{"formula": "rhombohedral BiAlO3", "sg": "R3c", "case": "oxygen-site nitrogen", "xc": "r2SCAN with HSE06 band edges", "emission width at 300 K (electron capture at charge 0) [eV]": 0.57}
{"formula": "La(CN2)Cl", "sg": "P2_1/m", "case": "lanthanum-site magnesium", "xc": "r2SCAN with HSE06 band edges", "remark": "further charges may be stable", "transition level above valence band (0/-1) [eV]": 0.98, "transition level below conduction band (0/-1) [eV]": 3.68}
{"formula": "Pd9PtCu2", "sg": "P4/mmm", "xc": "r2SCAN", "plasma frequency [eV]": 5.21, "rms Fermi velocity [×10⁵ m/s]": 3.45, "resistivity times mean free path [×10⁻¹⁶ Ω m²]": 8.22, "lowest plasma frequency [eV]": 4.92, "highest plasma frequency [eV]": 5.36, "resistivity times mean free path along best axis [×10⁻¹⁶ Ω m²]": 7.85}
{"formula": "Sr2Pd4CuGe3", "sg": "C222", "case": "palladium-site gold (site 2 of 3), substituted fraction x = 1/12", "xc": "HSE12", "density of states within about 0.4 eV of the Fermi level [states/eV per atom]": 0.346}
{"formula": "hexagonal boron nitride", "case": "boron-site aluminum neighboring a nitrogen-on-boron antisite", "xc": "PBE0", "remark": "some electrons of Al_B–N_B(-2) may be the host's own; the host may rearrange around Al_B–N_B(-2)", "transition level above valence band (0/-2) [eV]": 5.25}
{"formula": "(301)-oriented orthorhombic holmium chromite surface", "xc": "r2SCAN+U", "remark": "may be polar", "surface energy [J/m2]": 1.96}
{"formula": "α-silver metavanadate", "xc": "r2SCAN", "static dielectric constant": 9.2}
{"formula": "C15H13F", "sg": "Cc", "xc": "r2SCAN+rVV10", "gap slope with pressure [meV/GPa]": -77.8, "calculated gap slope with log volume [eV]": 0.87, "calculated least direct gap slope with log volume [eV]": 0.66, "hydrostatic bulk modulus [GPa]": 11.2}